Calculated properties

- RaGdAgSe3 (Cmcm): r2SCAN+rVV10 cell volume V (Z = 4) 669.6 Å³
- TlYMgS3 (Cmcm): r2SCAN+rVV10 cell volume V 599.5 Å³, number of formula units Z 4, volume per atom 24.98 Å³
- Ti2MnIr (P4/mmm): r2SCAN cell volume V (4 atoms) 55.84 Å³
- PbPdS2 (Imma): PBEsol cell volume V 343.0 Å³, number of atoms in the cell 16
- NbIBr2Cl (P-1): r2SCAN cell volume V 325.9 Å³, number of atoms in the cell 10
- L10 AgAu (P4/mmm): r2SCAN cell volume V 34.72 Å³, number of atoms in the cell 2
- Sc2OsIr (Fm-3m): PBEsol cell volume V 257.1 Å³, number of formula units Z 4, volume per atom 16.07 Å³
- tungstia (P4/nmm): r2SCAN cell volume V 111.5 Å³, number of formula units Z 2, volume per atom 13.94 Å³